First-principles data

formula, space group, case, functional, remark, result, measured
Ni2Pd3Pt3, Pmmm, -, DFT (r2SCAN), -, total DOS at the Fermi energy calculated with SOC 1.14 per eV per atom, -
tetragonal silver indium selenide, -, -, DFT (r2SCAN), doubtful, "average κL at 300 K 0.980 W m⁻¹ K⁻¹; κL (⊥ c, 300 K) 0.993 W m⁻¹ K⁻¹; directionally averaged lattice thermal conductivity at 300 K without isotope scattering 0.983 W m⁻¹ K⁻¹", "thermal conductivity 3 W/(m K) (chalcopyrite, 300 K), thermal conductivity 3 W/(m K) (298 K)"
Hf2N2S, "P63/mmc, hexagonal", -, DFT (PBEsol), -, total (electronic + ionic) dielectric constant 20.1, -
La3YLu2O9, "P3m1, trigonal", (10-10)-plane biaxial strain: -3%, DFT (r2SCAN), -, strain energy per atom 8.765 meV atom⁻¹; direction-averaged in-plane stress σip (positive for tension) -3.244 GPa, -